Simulation summary

Task: estimate the r²SCAN result for Sc4Mg3Au [P4/mmm].
Answer: distance to the convex hull 38 meV per atom, cohesive energy 3.34 eV/atom, DOS(EF) 0.68 per eV per atom, bare Sommerfeld coefficient 12.80 mJ/(mol K²), mass density 4.23 g/cc and formation enthalpy with spin-orbit coupling -0.263 eV/atom

Q: What does r²SCAN give for CrRh5Pt6 [Immm]?
A: The distance to the convex hull is 17 meV per atom, the cohesive energy is 5.51 eV/atom, the DOS(EF) is 1.29 per eV per atom, the bare Sommerfeld coefficient is 36.5 mJ/(mol K²), the mass density is 16.58 g/cc and the formation enthalpy with spin-orbit coupling is -0.116 eV/atom.

Task: estimate the r2SCAN, harmonic, at constant volume result for Ni2V3SiO [Fd-3m].
Answer: harmonic heat capacity CV at 298 K (r2SCAN) 147.7 J/(mol K)

Task: estimate the PBEsol+DMFT result for MoMnFeGa [F-43m].
Answer: electronic specific-heat coefficient γ 2.376 mJ/(mol K²)

Task: estimate the r²SCAN result for Pd3RhHf8 [P4/mmm].
Answer: distance to the convex hull 1 meV per atom, cohesive energy 6.26 eV/atom, DOS(EF) 0.66 per eV per atom, bare Sommerfeld coefficient 18.6 mJ/(mol K²), mass density 13.4 g/cc and formation enthalpy with spin-orbit coupling -0.548 eV/atom

Task: estimate the r²SCAN result for ErCuS2 [Pnma].
Answer: isochoric heat capacity CV at T = 50 K 32.0 J/(mol K), isochoric heat capacity CV at T = 100 K 60.4 J/(mol K), isochoric heat capacity CV at T = 200 K 85.2 J/(mol K), isochoric heat capacity CV at T = 298 K 92.4 J/(mol K), isochoric heat capacity CV at T = 600 K 98.0 J/(mol K) and isochoric heat capacity CV at T = 1000 K 99.2 J/(mol K)

Task: estimate the r²SCAN result for MgZnO2 [Pmc21].
Answer: equilibrium volume at room temperature 11.92 Å³/atom, mass density at room temperature 4.24 g/cc, static-lattice bulk modulus 136 GPa, bulk modulus at 0 K 132 GPa, bulk modulus at room temperature 132 GPa and heat capacity at constant pressure (T = 300 K) 76.8 J/(mol K)

Task: estimate the PBEsol+DMFT result for Al2NiRu2 [I4mm].
Answer: electronic specific-heat coefficient γ 13.815 mJ/(mol K²)

Task: estimate the r²SCAN result for PtNiFeMo [I-4m2].
Answer: distance to the convex hull 110 meV per atom, cohesive energy 5.28 eV/atom, DOS(EF) 0.72 per eV per atom, bare Sommerfeld coefficient 6.76 mJ/(mol K²), mass density 12.72 g/cc and formation enthalpy with spin-orbit coupling -0.118 eV/atom

Q: What does PBEsol+DMFT give for NbPbO3 [Pm-3m] (fixed BaNbO3 cell)?
A: The electronic specific-heat coefficient γ is 5.905 mJ/(mol K²).

Task: estimate the r2SCAN+rVV10 result for amorphous silicon aluminum calcium oxynitride (Al/(Si+Al+Ca) = 0.3, Ca/(Si+Al+Ca) = 0.05, N/(N+O) = 0.52) (remark: a learned potential made the glass).
Answer: vibrational entropy (300 K) 1.46 k_B per atom and zero-point energy 102 meV per atom

Q: What does r²SCAN give for La8Ru3Rh [Cm]?
A: The distance to the convex hull is 84 meV per atom, the cohesive energy is 4.96 eV/atom, the DOS(EF) is 0.74 per eV per atom, the bare Sommerfeld coefficient is 20.9 mJ/(mol K²) and the mass density is 5.94 g/cc.

Q: What does a learned potential, harmonic, at constant volume, on a structure that the potential relaxed and DFT didn't give for Zn2As2O7 [C2/c]?
A: The MLIP harmonic CV(298 K) is 198 J/(mol K).

Task: estimate the r2SCAN+rVV10 result for PaSb2 (protactinium diantimonide) [P4/nmm].
Answer: distance to the convex hull 0.0 meV per atom, cohesive energy 4.78 eV/atom, DOS(EF) 0.78 per eV per atom, bare Sommerfeld coefficient 5.52 mJ/(mol K²), mass density 9.72 g/cc and formation enthalpy with spin-orbit coupling -0.665 eV/atom

Task: estimate the r²SCAN result for TiV2AuN [P4/mmm].
Answer: distance to the convex hull 0.0 meV per atom, cohesive energy 5.37 eV/atom, DOS(EF) 0.37 per eV per atom, bare Sommerfeld coefficient 4.35 mJ/(mol K²), mass density 9.10 g/cc and formation enthalpy with spin-orbit coupling -0.942 eV/atom

Task: estimate the r²SCAN result for Sr12Cu6In [Im-3].
Answer: distance to the convex hull 66 meV per atom, cohesive energy 2.54 eV/atom, DOS(EF) 0.78 per eV per atom, bare Sommerfeld coefficient 34.8 mJ/(mol K²) and mass density 3.84 g/cc

In the lab, BaBiO3 (orthorhombic) shows a density of 7.88 g/cm³.
Q: What does r²SCAN give for BaBiO3 (barium bismuth oxide) [Imma]?
A: The distance to the convex hull is 13 meV per atom, the cohesive energy is 4.55 eV/atom, the DOS(EF) is 0.18 per eV per atom, the bare Sommerfeld coefficient is 2.05 mJ/(mol K²), the mass density is 7.90 g/cc and the formation enthalpy with spin-orbit coupling is -1.885 eV/atom.

Q: What does r²SCAN give for ordered SrGa0.5Al1.5 [Pmm2]?
A: The distance to the convex hull is 18 meV per atom, the cohesive energy is 3.23 eV/atom, the DOS(EF) is 0.45 per eV per atom, the bare Sommerfeld coefficient is 3.21 mJ/(mol K²) and the mass density is 3.27 g/cc.

Q: What does r²SCAN give for LiSr2PtN2 [Pmmm]?
A: The distance to the convex hull is 0.0 meV per atom, the cohesive energy is 4.13 eV/atom, the DOS(EF) is 0.15 per eV per atom, the bare Sommerfeld coefficient is 2.16 mJ/(mol K²), the mass density is 6.02 g/cc and the formation enthalpy with spin-orbit coupling is -0.726 eV/atom.

Task: estimate the r2SCAN+rVV10 result for ScCu2Bi2O4Te2 [I4/mmm].
Answer: distance to the convex hull 25 meV per atom, cohesive energy 4.52 eV/atom, DOS(EF) 0.16 per eV per atom, bare Sommerfeld coefficient 4.1 mJ/(mol K²), mass density 7.93 g/cc and formation enthalpy with spin-orbit coupling -1.356 eV/atom

Q: What does r²SCAN give for GaCu6Pd [P-6m2]?
A: The distance to the convex hull is 65 meV per atom, the cohesive energy is 3.89 eV/atom, the DOS(EF) is 0.28 per eV per atom, the bare Sommerfeld coefficient is 5.28 mJ/(mol K²) and the mass density is 9.42 g/cc.

Q: What does r²SCAN give for AuPd2Ba [R-3m]?
A: The distance to the convex hull is 59 meV per atom, the cohesive energy is 3.98 eV/atom, the DOS(EF) is 0.31 per eV per atom, the bare Sommerfeld coefficient is 2.92 mJ/(mol K²), the mass density is 9.19 g/cc and the formation enthalpy with spin-orbit coupling is -0.569 eV/atom.

Q: What does a learned potential, quasi-harmonic to first order, at constant pressure, without any electrons' part, on a structure that the potential relaxed and DFT didn't give for PdRuAs6 [Pn-3]?
A: The constant-pressure heat capacity at room temperature from a machine-learning potential is 184.8 J/(mol K).

Task: estimate the r²SCAN result for Al2Fe5W [I4/mmm].
Answer: distance to the convex hull 148 meV per atom, cohesive energy 4.84 eV/atom, DOS(EF) 0.64 per eV per atom, bare Sommerfeld coefficient 12.00 mJ/(mol K²), mass density 8.48 g/cc and formation enthalpy with spin-orbit coupling -0.027 eV/atom